DFT results

Na2MnS2 (Ibam) | DFT-HSE06 (remark: not the ground state) | total magnetic moment per formula unit: 5.0 μB
Cs2WBr2Cl4 (#139) | r²SCAN+U+rVV10 | total magnetic moment per formula unit: 0.00 μB
Rb2KCrI6 (#164) | PBEsol+SOC (remark: another spin order may be lower) | total magnetic moment per formula unit: 3.01 μB
Au2BrCl (#51) | r²SCAN+rVV10 | total magnetic moment per formula unit: 0.00 μB
L12 Mg3Sn | DFT-r2SCAN | total magnetic moment per formula unit: 0.00 μB
La2Ti5O13 (Pba2) | DFT-r2SCAN | total magnetic moment per formula unit: 0.00 μB
Ba4NiAgO8 (Cmmm) | DFT-r2SCAN (remark: another spin order may be lower) | total magnetic moment per formula unit: 0.70 μB
LiBeSb (#216) | DFT-r2SCAN | total magnetic moment per formula unit: 0.00 μB
NiCuF6 (R-3) | r²SCAN+rVV10 (remark: doubtful) | total magnetic moment per formula unit: 1.00 μB
forsterite (Mg2SiO4) (#62) | DFT-r2SCAN | total magnetic moment per formula unit: 0.00 μB
TaMn3 (#225) | DFT-r2SCAN | total magnetic moment per formula unit: 1.19 μB
Mg3SiO (#15) | r²SCAN+rVV10 | total magnetic moment per formula unit: 0.00 μB